First-principles data

HfSiO4 (I41/amd), (110) surface, 4.6 Å film; LDA; calculated smallest valence-to-conduction band gap at the same k-point 4.014 eV
WIr$_2$Ag (P4/mmm); PET-MAD-S 1.6 (machine-learned potential); bulk modulus B$_0$ 194 GPa
La$_2$TeO$_6$ (P2$_1$), no spin; r2SCAN+rVV10; ρ 6.14 g/cm3; atomisation energy per atom 5.88 eV atom⁻¹
kappa-Co$_3$AlC (Pm$\bar{3}$m); r2SCAN; V/N 10.3 Å^3/atom
La$_3$Zn (Pm$\bar{3}$m); r2SCAN; shear modulus of elasticity 19 GPa; elastic modulus 50 GPa
delta-TiCu (P4/mmm); PBE; D(E) averaged from about 0.2 eV below to about 0.2 eV above E$_F$ 1.139 states/eV per atom; Fermi velocity averaged over the Fermi surface 4.030 10⁵ m/s
β-BaP$_2$O$_6$; DD-RSH-CAM with spin-orbit coupling; calculated band gap E$_g$ 10.05 eV
WSiC2 (P63mc); PET-OMat-S (machine-learned potential); frequency of the lowest Γ-point optical mode (negative values denote imaginary frequencies) 57.30 cm^-1